Computed values

With a learned potential, quasi-harmonic to first order, on a structure that the potential relaxed and DFT didn't, we obtain for NaBiNiO4 (space group #26) a mean linear thermal expansivity at 300 K calculated with a machine-learned force field (MLFF) of 11.7 10⁻⁶/K, a MLIP-predicted mean CLTE, 300 K to 1000 K of 13.3 10⁻⁶/K, a Grüneisen γ (300 K, ML potential) of 1.41, a (∂P/∂T)_V at 300 K from a machine-learned interatomic potential of 4.03 MPa/K, a linear thermal expansion coefficient along the a axis at 300 K from a machine-learning potential of 10.1 10⁻⁶/K and a MLIP-predicted axial thermal expansion coefficient αb at 300 K of 9.8 10⁻⁶/K.